tetragonal Cu$_2$ZnGeTe$_4$ (space group I$\bar{4}$2m, #121) | r2SCAN+rVV10 | Fermi-level density of states g(E$_F$) in the presence of SOC 0.04 per eV per atom
monoclinic indium niobate (space group P2/c, #13), H$_{\mathrm{i}}$ | DD-RSH-CAM (remark: further charges may be stable) | (+/0) level relative to the valence band maximum 4.84 eV | donor ionization energy (+/0) 1.11 eV
(101)-oriented tetragonal MgIr$_4$ZnGa$_2$ surface (space group P4/mmm, #123), terminated by half a layer of Ir, with 2 Ga beneath | r²SCAN | WF 5.00 eV
monoclinic KZnBr$_3$·2H$_2$O (space group P2$_1$/c, #14) | r²SCAN | number of 3p electrons per potassium atom in filled states 6.0 | occupied K 3p band center relative to the valence band maximum -11.58 eV | number of 3d electrons per zinc atom in filled states 10 | occupied Zn 3d band center relative to the valence band maximum -4.99 eV | number of 2p electrons per oxygen atom in filled states 5.0 | occupied O 2p band center relative to the valence band maximum -4.68 eV